First-principles data

Compound	Space group	Theory	Remark	Energy relative to the composition-weighted average of SnP and SiP in their R3m forms [meV/atom]
SnSi5P6	No. 8	DFT (PBEsol)	doubtful: it includes the strain energy of another functional's geometry	20.69